VPo2 in C2/m, #12 | r2SCAN+rVV10 | volume of the conventional unit cell 170.6 Å³ | number of atoms in the cell 6
Hf3Pd5 in P4/mmm, #123 | GGA-PBEsol | volume of the conventional unit cell (8 atoms) 134.0 Å³
LaRh2Si2N in I4/mmm, #139 | MS0 | volume of the conventional unit cell 188.9 Å³ | number of formula units Z 2
ZrMoN2 in Pnma, #62 | r²SCAN | volume of the conventional unit cell (16 atoms) 176.3 Å³
LiCa2CuSb4 in P-4m2, #115 | GGA-PBEsol | volume of the conventional unit cell 187.0 Å³ | number of formula units Z 1
Cu2RhO2F in P-1, #2 | r²SCAN | volume of the conventional unit cell 570.2 Å³ | number of atoms in the cell 48
C14H12CoN4 in C2/c, #15 | r2SCAN+rVV10 | volume of the conventional unit cell 1342 Å³ | number of atoms in the cell 124 | volume per atom 10.82 Å³
Ca3Cu2O5 in Immm, #71 | r²SCAN | volume of the conventional unit cell 242.0 Å³ | number of atoms in the cell 20
Rb2(IO3)(NO3) in Cm, #8 | r²SCAN | volume of the conventional unit cell (20 atoms) 356.4 Å³ | volume per atom 17.82 Å³
TiZr2SiO8 in I-4, #82 | GGA-PBEsol | volume of the conventional unit cell (24 atoms) 245.5 Å³
Rb2K2BeP2 in R-3m, #166 | HSEsol | volume of the conventional unit cell (hexagonal axes) 697.6 Å³ | number of atoms in the cell 21
CsCl-type strontium monosulfide | r2SCAN+rVV10 | volume of the conventional unit cell (Z = 1) 47.98 Å³